Computed values

compound; space group; functional; remark; result
rhombohedral Th2Sn2N2S3; R-3m; HSE06; -; "unit-cell volume (hexagonal axes) 583.5 Å³; number of formula units Z 3"
Ga4PAs3; R3m; PBE; -; "unit-cell volume (hexagonal axes) 552.4 Å³; number of formula units Z 3; volume per atom 23.02 Å³"
cubic CO2 (carbon dioxide); Fd-3m; PBEsol+D3(BJ); -; "unit-cell volume 250.9 Å³; number of formula units Z 8; volume per atom 10.45 Å³"
orthorhombic NbRu; Cmmm; PET-OMat-S (machine-learned potential); -; "unit-cell volume (Z = 2) 64.49 Å³; volume per atom 16.12 Å³"
HfAgSn; F-43m; r2SCAN; -; "unit-cell volume (Z = 4) 268.3 Å³; volume per atom 22.36 Å³"
cubic FeAs (iron arsenide); Fm-3m; PBEsol; not the ground state; "unit-cell volume 116.1 Å³; number of atoms in the cell 8"
hexagonal BaPtSb; P-6m2; PET-MAD-S 1.6 (machine-learned potential); -; "unit-cell volume 89.28 Å³; number of atoms in the cell 3"
rock salt indium monoselenide; Fm-3m; HSE06; -; unit-cell volume (Z = 4) 200.9 Å³
tetragonal La2GaNiB2N2; P-4m2; HISS+SOC; -; "unit-cell volume 108.0 Å³; number of formula units Z 1"
KAlH2; Cmcm; HSE06; -; "unit-cell volume 313.3 Å³; number of atoms in the cell 16"
tetragonal BaSrTi2O6 (BST50); I4mm; rigid-ion Morse (force field); doubtful; "unit-cell volume 249.3 Å³; number of atoms in the cell 20"
tetragonal Hg5Se4Te; I-4m2; r2SCAN+D4; -; "unit-cell volume 606.8 Å³; number of formula units Z 2; volume per atom 30.34 Å³"